Ba3Pd2 in Pnnm, No. 58
functional: r2SCAN meta-GGA
total magnetic moment: 0.00 μB per formula unit

FeNbO4 in C2/m, No. 12
functional: r2SCAN+U
total magnetic moment: 0.00 μB per formula unit

GeMnO4Zn in Pnma, No. 62
functional: r2SCAN meta-GGA
total magnetic moment: 0.00 μB per formula unit

Ge12Si11 in Pm-3n
functional: r2SCAN+rVV10
total magnetic moment: 0.00 μB per formula unit

MnCrFe4Pt2Pd4 in P-1
functional: BEEF-vdW
remark: another spin order may be lower
total magnetic moment: 19.68 μB per formula unit

YMoSbO7 in P212121
functional: r2SCAN+rVV10
total magnetic moment: 0.00 μB per formula unit

B2Ca3Ni6Pt in R-3m, No. 166
functional: DFT (PBE)
total magnetic moment: 0.00 μB per formula unit

Lu8O19Si4 in P1, No. 1
functional: r2SCAN meta-GGA
total magnetic moment: 0.00 μB per formula unit

Al3IrMo in Cmcm, No. 63
functional: r2SCAN meta-GGA
remark: the magnetic order is undecided
total magnetic moment: 0.70 μB per formula unit

Cu4GeNi2O10Si in Cm, No. 8
functional: HSE06 hybrid DFT
remark: another spin order may be lower
total magnetic moment: 7.96 μB per formula unit

GaTe2Tl in I4/mcm, No. 140
functional: r2SCAN+rVV10
total magnetic moment: 0.00 μB per formula unit

In2V2Te5 in P63/mmc
functional: r2SCAN+rVV10
total magnetic moment: 0.00 μB per formula unit

CuO3Ti in Cc, No. 9
functional: r2SCANh
total magnetic moment: 0.00 μB per formula unit

INbO2 in P2_1/m, No. 11
functional: optB86b-vdW
total magnetic moment: 0.00 μB per formula unit

GaIn5Rh3Te in Fmm2, No. 42
functional: r2SCAN meta-GGA
total magnetic moment: 0.00 μB per formula unit

marcasite FeTe2 in Pnnm
functional: r2SCAN meta-GGA
total magnetic moment: 0.00 μB per formula unit

N3SiTi4 in P6_3/mmc, No. 194
functional: DFT (PBEsol)
total magnetic moment: 0.00 μB per formula unit

B2 ScMg in Pm-3m
functional: DFT (PBEsol)
total magnetic moment: 0.00 μB per formula unit

Cs2K8O20U5 in Pmmn, No. 59
functional: r2SCAN+rVV10
total magnetic moment: 0.00 μB per formula unit

CaCu5-type LaNi5
functional: r2SCAN meta-GGA
total magnetic moment: 1.78 μB per formula unit

CuPbTm in P6_3mc, No. 186
functional: r2SCAN meta-GGA
remark: 4f moments left out
total magnetic moment: 0.00 μB per formula unit

Al2CrF9 in P-3m1, No. 164
functional: r2SCAN meta-GGA
remark: other calculations of this phase find no net moment
total magnetic moment: 3.0 μB per formula unit

Eu2STe in P4/mmm
functional: DFT (PBE)
remark: another spin order may be lower
total magnetic moment: 13.97 μB per formula unit

MoBr3 in Pmmn
functional: HSE06+D3
remark: in its own antiferromagnetic order
total magnetic moment: 0.00 μB per formula unit

CaSn4 in Cmmm, No. 65
functional: r2SCAN meta-GGA
total magnetic moment: 0.00 μB per formula unit

6H-SrIrO3 in C2/c
functional: DFT (PBEsol)
total magnetic moment: 0.00 μB per formula unit

N2ScY in R-3m, No. 166
functional: r2SCAN meta-GGA
total magnetic moment: 0.00 μB per formula unit

alpha-FeSi2
functional: r2SCAN meta-GGA
total magnetic moment: 0.15 μB per formula unit

AgBCsTe2 in C222, No. 21
functional: r2SCAN+rVV10
total magnetic moment: 0.00 μB per formula unit

GaHKSb in P3m1, No. 156
functional: r2SCAN meta-GGA
total magnetic moment: 0.00 μB per formula unit

tetragonal BaGd2Mn2O7 in P4_2/mnm, No. 136
functional: r2SCAN+U
total magnetic moment: 0.00 μB per formula unit

Ni2OsRe in Cmcm, No. 63
functional: r2SCAN meta-GGA
total magnetic moment: 0.00 μB per formula unit